Q: What does r²SCAN+rVV10 give for Y6SbTe2Se3 [C2/m]?
A: The spectral extent of optical hyperbolicity is 0.33 eV and the mean imaginary dielectric constant ε₂ due to interband transitions at wavelengths of 800 to 2500 nm is 21.

Task: estimate the r²SCAN result for Zn3FeTi8 [P4/mmm].
Answer: spectral extent of optical hyperbolicity 0.00 eV and mean imaginary dielectric constant ε₂ due to interband transitions at wavelengths of 800 to 2500 nm 29

Task: estimate the r²SCAN result for Zn2Pt2MgSr [P-3m1].
Answer: spectral extent of optical hyperbolicity 0.00 eV and mean imaginary dielectric constant ε₂ due to interband transitions at wavelengths of 800 to 2500 nm 36

Task: estimate the r²SCAN+U+rVV10 result for CuAgRb2Br4Cl2 [I4/mmm].
Answer: spectral extent of optical hyperbolicity 0.34 eV and mean imaginary dielectric constant ε₂ due to interband transitions at wavelengths of 800 to 2500 nm 12

Task: estimate the r²SCAN result for Ba3Cu2Zn4 [P-6m2].
Answer: spectral extent of optical hyperbolicity 0.00 eV and mean imaginary dielectric constant ε₂ due to interband transitions at wavelengths of 800 to 2500 nm 37

Q: What does r²SCAN give for PtRh4La2Ge3 [P-4m2]?
A: The spectral extent of optical hyperbolicity is 0.00 eV and the mean imaginary dielectric constant ε₂ due to interband transitions at wavelengths of 800 to 2500 nm is 39.

Q: What does r²SCAN give for Al2Zn5Au5 [R-3m]?
A: The spectral extent of optical hyperbolicity is 0.00 eV and the mean imaginary dielectric constant ε₂ due to interband transitions at wavelengths of 800 to 2500 nm is 47.

Q: What does r²SCAN give for Y4Ge5Si2 [P2/m]?
A: The spectral extent of optical hyperbolicity is 0.00 eV and the mean imaginary dielectric constant ε₂ due to interband transitions at wavelengths of 800 to 2500 nm is 48.

Q: What does r²SCAN give for TaSrO3 [Imma]?
A: The spectral extent of optical hyperbolicity is 0.00 eV and the mean imaginary dielectric constant ε₂ due to interband transitions at wavelengths of 800 to 2500 nm is 0.18.

Task: estimate the r²SCAN result for BiSn4Au3Sr2 [P-4m2].
Answer: spectral extent of optical hyperbolicity 0.00 eV and mean imaginary dielectric constant ε₂ due to interband transitions at wavelengths of 800 to 2500 nm 37

Task: estimate the r²SCAN result for Sn3GaRh4Ca2 [P-4m2].
Answer: spectral extent of optical hyperbolicity 0.00 eV and mean imaginary dielectric constant ε₂ due to interband transitions at wavelengths of 800 to 2500 nm 41

Q: What does r²SCAN give for In2ZnPdBa [P4/nmm]?
A: The spectral extent of optical hyperbolicity is 0.00 eV and the mean imaginary dielectric constant ε₂ due to interband transitions at wavelengths of 800 to 2500 nm is 40.

Q: What does r²SCAN give for Ca2Ir4GaP3 [P-4m2]?
A: The spectral extent of optical hyperbolicity is 0.04 eV and the mean imaginary dielectric constant ε₂ due to interband transitions at wavelengths of 800 to 2500 nm is 38.

Task: estimate the r²SCAN result for ZnRhZrSc [P4mm].
Answer: spectral extent of optical hyperbolicity 0.00 eV and mean imaginary dielectric constant ε₂ due to interband transitions at wavelengths of 800 to 2500 nm 30